PBEsol+DMFT gives hcp cobalt (Co) (P63/mmc, No. 194) ([1-100] axis strained uniaxially by -2.4%) a Sommerfeld coefficient γ of 12.15 mJ/(mol K²). In experiments on unstrained Co (P63/mmc), the Sommerfeld coefficient is 4.73 mJ/(mol K²) (low-temperature specific heat).
PBEsol+DMFT gives WMoSr2O6 (P-1, No. 2) a Sommerfeld coefficient γ of 27.99 mJ/(mol K²).
PBEsol+DMFT predicts that Mo4VS4Se6 (P3m1, No. 156) (using the VSn4S4Se6 cell parameters) has a Sommerfeld coefficient γ of 105.45 mJ/(mol K²).
PBEsol+DMFT gives Al4Ni2IrPt (Pmm2, No. 25) a Sommerfeld coefficient γ of 6.264 mJ/(mol K²).
PBEsol+DMFT predicts that Al2TiSi (I4/mmm, No. 139) has a Sommerfeld coefficient γ of 5.280 mJ/(mol K²).
PBEsol+DMFT predicts that Ni3Co (P-6m2, No. 187) has a Sommerfeld coefficient γ of 70.48 mJ/(mol K²).
PBEsol+DMFT gives Fe9Y2Lu (R-3m, No. 166) a Sommerfeld coefficient γ of 320.5 mJ/(mol K²).
PBEsol+DMFT gives W3V (Fm-3m, No. 225) a Sommerfeld coefficient γ of 4.196 mJ/(mol K²).
PBEsol+DMFT predicts that GaAlCo4Nb2 (I-4m2, No. 119) has a Sommerfeld coefficient γ of 15.760 mJ/(mol K²).
PBEsol+DMFT gives Al3NiRhPt (P4mm, No. 99) ([110] axis strained uniaxially by -2.4%) a Sommerfeld coefficient γ of 4.458 mJ/(mol K²).
PBEsol+DMFT gives RhIr3Cr12 (Fm-3, No. 202) a Sommerfeld coefficient γ of 88.02 mJ/(mol K²).
PBEsol+DMFT gives AgNiTi2 (Fm-3m, No. 225) a Sommerfeld coefficient γ of 22.952 mJ/(mol K²).
PBEsol+DMFT gives HgTiMg2 (P4/mmm, No. 123) a Sommerfeld coefficient γ of 19.664 mJ/(mol K²).
PBEsol+DMFT gives Mn3ReHf2 (R-3m, No. 166) a Sommerfeld coefficient γ of 54.408 mJ/(mol K²).
PBEsol+DMFT gives GaNiTi4N2 (P-6m2, No. 187) ([1-100] axis strained uniaxially by -1%) a Sommerfeld coefficient γ of 16.640 mJ/(mol K²).
PBEsol+DMFT gives the (0001) face of D019 PtCo3 (6.1 Å thick film) a Sommerfeld coefficient γ of 116.56 mJ/(mol K²).
PBEsol+DMFT gives Ga3InV (R-3m, No. 166) a Sommerfeld coefficient γ of 14.215 mJ/(mol K²).
PBEsol+DMFT predicts that Ru2CaGeAs (I4mm, No. 107) (-0.5% (100) biaxial strain) has a Sommerfeld coefficient γ of 7.340 mJ/(mol K²).
PBEsol+DMFT predicts that the (110) face of Al2CuCo3 (P4mm, No. 99) (5.9 Å thick film) has a Sommerfeld coefficient γ of 109.80 mJ/(mol K²).
PBEsol+DMFT predicts that VMoTe4 (P-3m1, No. 164) (+2% equibiaxial strain in (0001), other strain components zero) has a Sommerfeld coefficient γ of 21.834 mJ/(mol K²).
PBEsol+DMFT gives Ru3Si (P4/mmm) a Sommerfeld coefficient γ of 7.624 mJ/(mol K²).
PBEsol+DMFT gives MoCo4Pt (F-43m) (+2% biaxial strain in the (001) plane) a Sommerfeld coefficient γ of 53.988 mJ/(mol K²).
PBEsol+DMFT predicts that CoMn3Si (P213, No. 198) has a Sommerfeld coefficient γ of 79.70 mJ/(mol K²).
PBEsol+DMFT gives Sc5Co4Ni (P4/mmm) (+1.6% uniaxial strain along [100]) a Sommerfeld coefficient γ of 27.29 mJ/(mol K²).
PBEsol+DMFT predicts that Al3PtFe2 (P4/mmm, No. 123) ([100] axis strained uniaxially by +2%) has a Sommerfeld coefficient γ of 19.332 mJ/(mol K²).
PBEsol+DMFT predicts that TaNbVWTe8 (Cm) (+3% biaxial strain in the (100) plane) has a Sommerfeld coefficient γ of 43.68 mJ/(mol K²).
PBEsol+DMFT predicts that Pt2CoSc3 (P4/mmm, No. 123) (-0.75% (001) biaxial strain) has a Sommerfeld coefficient γ of 12.954 mJ/(mol K²).
PBEsol+DMFT gives CoRu3 (P63/mmc, No. 194) a Sommerfeld coefficient γ of 14.764 mJ/(mol K²).
PBEsol+DMFT predicts that CoRu (Pmma, No. 51) has a Sommerfeld coefficient γ of 12.644 mJ/(mol K²).
PBEsol+DMFT gives the (100) surface of ErNi2Ge2 (I4/mmm) (4.0 Å film) a Sommerfeld coefficient γ of 10.620 mJ/(mol K²).
PBEsol+DMFT gives Co2W (Immm, No. 71) a Sommerfeld coefficient γ of 15.447 mJ/(mol K²).
PBEsol+DMFT predicts that Ni7Zr (P-6m2, No. 187) has a Sommerfeld coefficient γ of 61.688 mJ/(mol K²).